Calculated properties

Ba₄CaCo₂N₄ (P2₁/c) by r²SCAN (remark: the magnetic order is undecided) → total magnetic moment 4.00 μB/formula unit
SrBiFe₂O₆ (R-3) by r²SCAN → total magnetic moment 4.0 μB/formula unit
Sc₂Si (Pnma) by r²SCAN → total magnetic moment 1.82 μB/formula unit
LiCo₃O₄ (P-3m1) by r2SCAN+U → total magnetic moment 0.00 μB/formula unit
lanthanum zirconium oxide pyrochlore by r²SCAN → total magnetic moment 0.00 μB/formula unit
FeIrRhGe (F-43m) by HISS (remark: doubtful: the cells may be in different spin or electronic states, so their differences needn't come from the stated change; another spin order may be lower) → total magnetic moment 3.56 μB/formula unit
LuPtAu (F-43m) by PBE → total magnetic moment 0.00 μB/formula unit
CoCu₂Al₄ (R-3m) by r²SCAN (remark: another spin order may be lower) → total magnetic moment 1.00 μB/formula unit
YAl₁₃N₁₄ (C222) by r²SCAN → total magnetic moment 0.00 μB/formula unit
CoPt (P-1) by PBEsol (remark: another spin order may be lower) → total magnetic moment 2.21 μB/formula unit
ZrCrB4 (Cmmm) by r²SCAN → total magnetic moment 0.00 μB/formula unit
MnFePdNi (P2/m) by TM (remark: not the ground state) → total magnetic moment 7.41 μB/formula unit
Li₂GeF₆ (lithium hexafluorogermanate) (P4₂/mnm) by PBE → total magnetic moment 0.00 μB/formula unit
VPt14Zn (P4/mmm) by r²SCAN → total magnetic moment 0.00 μB/formula unit
YWO4 (Cmmm) by r2SCAN+U → total magnetic moment 0.00 μB/formula unit
Hf₂Co₄Ga₃ (C2/m) by r²SCAN → total magnetic moment 0.00 μB/formula unit
GaAlP₂ (P-4m2) by HSE06 → total magnetic moment 0.00 μB/formula unit
BeSiAs2 (P21) by HSE06 → total magnetic moment 0.00 μB/formula unit
CsMn₂SbBr₂ (Cmcm) by r²SCAN → total magnetic moment 0.00 μB/formula unit
Tl₂TeCl₆ (Fm-3m) by r2SCAN+rVV10 → total magnetic moment 0.00 μB/formula unit
Li₁₀Zn₄O₉ (P4₂/nmc) by r²SCAN → total magnetic moment 0.00 μB/formula unit
HfVF₆ (I4/mmm) by rSCAN → total magnetic moment 0.00 μB/formula unit
Gd₃Ir₇Au₂ (R-3m) by PBE+U (remark: another spin order may be lower) → total magnetic moment 20.89 μB/formula unit
NbNi₃Se₅ (C2/m) by r2SCAN+rVV10 → total magnetic moment 0.64 μB/formula unit
Ba₃Sc₂Cr₂As₂O₅ (I4/mmm) by r²SCAN → total magnetic moment 0.00 μB/formula unit
Rb₃CuTe₂ (R-3c) by r2SCAN+rVV10 → total magnetic moment 0.00 μB/formula unit
KRuOCl4 (C2/m) by LDA → total magnetic moment 0.00 μB/formula unit
SrFe₂As₂ (strontium iron arsenide) (I4/mmm) by HSEsol (remark: in its own antiferromagnetic order) → total magnetic moment 0.00 μB/formula unit
PbCuO₂ (Pmma) by r²SCAN → total magnetic moment 0.00 μB/formula unit
CsTiI₃ (C2/m) by r2SCAN+U (remark: the magnetic order is undecided) → total magnetic moment 0.00 μB/formula unit
NiSO₄ (nickel sulphate) (Cmcm) by PBE → total magnetic moment 0.00 μB/formula unit
Mn₂CoRu (P4/mmm) by r²SCAN → total magnetic moment 7.3 μB/formula unit